DFT results

formula  symmetry  system  theory  result
SrTaO2N  Ama2  -  r2SCAN meta-GGA  a-axis hole mass m<sub>h</sub>,a 0.67 m_e; hole mass along the b-axis 0.98 m_e; hole effective mass along [001] 35 m_e
Mn<sub>5</sub>Ti<sub>3</sub>O<sub>16</sub> (manganese titanium oxide)  Cm  -  r2SCAN+U  computed bandgap energy 2.14 eV
InIrS  Pmn21  -  HSE06 hybrid DFT  computed direct gap E<sub>g</sub>^dir 1.21 eV; computed band gap with SOC 0.83 eV; computed minimum vertical band gap in the presence of SOC 0.98 eV
NaBaVF<sub>6</sub> (sodium barium vanadium fluoride)  P312  under biaxial strain of -1% in the (0001) plane  sX-LDA  magnetization M 0.22 μB/atom
Ba<sub>2</sub>YO<sub>3</sub>F  P4/nmm  (100) face, 10.8-Å-thick slab  DFT (PBEsol)  computed bandgap energy 2.49 eV
Fe<sub>2</sub>AlGe (iron aluminum germanide)  Pm-3m  -  r2SCAN meta-GGA  minimum iron–germanium bond distance d<sub>min</sub> 2.44 Å; minimum iron–aluminum bond distance d<sub>min</sub> 2.52 Å
β-Ti<sub>3</sub>Au  Pm-3n  -  vdW-DF3-opt2  heat of formation -0.39 eV/atom
Zr-Ta-Ga compound ZrTa<sub>3</sub>Ga<sub>2</sub>  Fmm2  -  r2SCAN meta-GGA  heat of formation -0.35 eV/atom